Crystal	Space group	System	Method	Lowest optical phonon frequency at Γ (imaginary shown as negative) [cm^-1]
YAsTe	P4/nmm	3 GPa	r2SCAN	-40.56
WCuNi₂ intermetallic	I-4m2	using the WPtNi₂ cell parameters	r2SCAN	143.7
MgLaNi2P2	P-3m1	-0.5% biaxial strain in the (11-20) plane	PBEsol	120.5
C8H12N4	P-1	at 1 GPa	PET-OMAD-S+D3(BJ) (machine-learned potential)	92.20